Calculated properties

Task: estimate the DFT-r2SCAN result for PdGa3 in Cmcm.
Answer: CIELAB lightness 85, a* 1, CIE b* -4 and chroma in the CIE L*a*b* colour space 4

Task: estimate the DFT-r2SCAN result for Ba3Zn2Ge3 in Cmcm.
Answer: CIELAB lightness 78, a* 0.00, CIE b* -2 and chroma in the CIE L*a*b* colour space 2

Q: What does DFT-r2SCAN give for Zr2SnSiTe2 in P-4m2?
A: The CIELAB lightness is 75, the a* is -2, the CIE b* is 1 and the chroma in the CIE L*a*b* colour space is 2.

Q: What does DFT-r2SCAN give for Y2MgRu in Pnma?
A: The CIELAB lightness is 80, the a* is 1, the CIE b* is -3 and the chroma in the CIE L*a*b* colour space is 3.

Q: What does DFT-r2SCAN give for La2PdPt3Zn4 in P-4m2?
A: The CIELAB lightness is 76, the a* is 7, the CIE b* is 4 and the chroma in the CIE L*a*b* colour space is 8.

Task: estimate the DFT-r2SCAN result for Fe4Rh5Au in P4/mmm.
Answer: CIELAB lightness 82, a* 0.00, CIE b* -1 and chroma in the CIE L*a*b* colour space 1

Task: estimate the DFT-r2SCAN result for Co2AuSn4 in R-3m.
Answer: CIELAB lightness 78, a* 0.00, CIE b* -1 and chroma in the CIE L*a*b* colour space 1

Q: What does DFT-r2SCAN give for DyReB4 in Pbam?
A: The CIELAB lightness is 72, the a* is -1, the CIE b* is 2 and the chroma in the CIE L*a*b* colour space is 2.

Task: estimate the DFT-r2SCAN result for MgNb3S6 in P6322.
Answer: CIELAB lightness 66, a* -2, CIE b* -4 and chroma in the CIE L*a*b* colour space 4

Q: What does DFT-r2SCAN give for LaHfRh2 in Cmcm?
A: The CIELAB lightness is 75, the a* is 3, the CIE b* is 5 and the chroma in the CIE L*a*b* colour space is 6.

Task: estimate the DFT-r2SCAN result for marcasite-type cobalt ditelluride.
Answer: CIELAB lightness 73, a* 1, CIE b* 1 and chroma in the CIE L*a*b* colour space 2

Task: estimate the DFT-r2SCAN result for BaPd2Ge in R-3m.
Answer: CIELAB lightness 76, a* -6, CIE b* 6 and chroma in the CIE L*a*b* colour space 8

Q: What does DFT-r2SCAN give for ScMn3B2 in P6/mmm?
A: The CIELAB lightness is 75, the a* is -1, the CIE b* is -1 and the chroma in the CIE L*a*b* colour space is 2.

Task: estimate the DFT-r2SCAN result for VMoP in Pnma.
Answer: CIELAB lightness 83, a* 1, CIE b* 4 and chroma in the CIE L*a*b* colour space 4

Q: What does DFT-r2SCAN give for Rh5Zn4Sn in P4/mmm?
A: The CIELAB lightness is 78, the a* is 0.00, the CIE b* is 3 and the chroma in the CIE L*a*b* colour space is 3.

Q: What does r²SCAN+rVV10 give for Eu4Sb2O in I4/mmm?
A: The CIELAB lightness is 61, the a* is -1, the CIE b* is -6 and the chroma in the CIE L*a*b* colour space is 6.

Task: estimate the DFT-r2SCAN result for Sc4Zn2InGa in R-3m.
Answer: CIELAB lightness 78, a* 1, CIE b* 3 and chroma in the CIE L*a*b* colour space 3

Task: estimate the DFT-r2SCAN result for Zr2RhAu6 in C2/m.
Answer: CIELAB lightness 77, a* -1, CIE b* 3 and chroma in the CIE L*a*b* colour space 3

Task: estimate the DFT-r2SCAN result for Ti5Zn2Ga in I4/mmm.
Answer: CIELAB lightness 79, a* 0.00, CIE b* 4 and chroma in the CIE L*a*b* colour space 4

Task: estimate the DFT-r2SCAN result for CoNi4Ga5 in P4/mmm.
Answer: CIELAB lightness 70, a* -2, CIE b* -1 and chroma in the CIE L*a*b* colour space 2

Q: What does DFT-r2SCAN give for YSc4Cu5 in P4/mmm?
A: The CIELAB lightness is 70, the a* is 3, the CIE b* is 13 and the chroma in the CIE L*a*b* colour space is 13.

Task: estimate the DFT-r2SCAN result for RhZn2In in I-4m2.
Answer: CIELAB lightness 74, a* 0.00, CIE b* -2 and chroma in the CIE L*a*b* colour space 2

Task: estimate the DFT-r2SCAN result for CaSc5Se6 in C2/m.
Answer: CIELAB lightness 56, a* 33, CIE b* 38 and chroma in the CIE L*a*b* colour space 51

Task: estimate the DFT-r2SCAN result for Nb6SnSb in Pm-3.
Answer: CIELAB lightness 79, a* 0.00, CIE b* 1 and chroma in the CIE L*a*b* colour space 1